formula; functional; minimum atom–atom distance between film and substrate [angstrom]; interface dipole potential [eV]
tetragonal BaTiO₃(100) with a Pd₂₀Te₇(011̄2) overlayer; r²SCAN+rVV10; 2.14; 0.20